Computed values

formula, space group, functional, remark, net magnetic moment per formula unit [μB]
Hf7SnV8W4O48, P1, r2SCAN, -, 0.00
NaV4O8, Pm, r2SCAN+U, -, 0.00
Hf2CoAl8, P4/mmm, r2SCAN, -, 0.00
Ni2Cu2Zn3Sn, P63/mmc, HSE06, -, 0.00
Sr2CuZnO2Se2, P3m1, r2SCAN, -, 0.6
beta-sodium azide, -, HSE06+D3, -, 0.00
Pr2Co2Al, Immm, r2SCAN, 4f moments left out, 2.36
IrBeB, P63mc, r2SCAN, -, 0.00
antiperovskite Mn3ZnN, -, HSE06, other calculations of this phase find no net moment, 11.43
Ru5Rh3, Im-3m, PBEsol, another spin order may be lower, 2.23
CrPd9Te2, P4/mmm, r2SCAN, -, 0.00
CaCd2P2, P-3m1, r2SCAN+rVV10, -, 0.00